{"formula": "cubic GaFe2Si", "sg": "Pm-3m", "xc": "r2SCAN", "calculated E_g [eV]": 0.00}